Calculated properties

Crystal  Space group  System  Functional  Relative coherence contribution to the lattice thermal conductivity at 300 K (BTE, r2SCAN+U, mass of one element modified) [%]  Ratio of four-phonon to total scattering for heat-transporting modes at T = 300 K in an r2SCAN+U BTE calculation with the mass of one atomic species altered [%]  κ-weighted median phonon MFP at 300 K with mass substitution on one element (Boltzmann transport, r2SCAN with Hubbard U) [nm]  Lattice thermal conductivity along the a axis at 300 K from the Boltzmann transport equation using r²SCAN+U, with the mass of one element altered [W/m·K]  Lattice thermal conductivity along the b axis at 300 K (BTE, r2SCAN+U) with the atomic mass of one element modified [W/m·K]  Phonon thermal conductivity in the c direction at 300 K from the BTE with r2SCAN+U force constants and an artificial mass for one element [W/m·K]
CdCu$_2$O$_4$  I4$_1$/a, No. 88  temperature: 300, mass of: Cd, mass: 40.1  Boltzmann equation in r2SCAN+U, with Cd's mass set to 40.1  3.40  5.0  41.3  10.75  10.75  14.23